Simulation summary

a LuNb/a-Al2O3 stack was studied in r2SCAN with HSE06 band edges (remark: a learned potential made the glass; doubtful), where its Schottky barrier to the valence band equals 4.90 eV.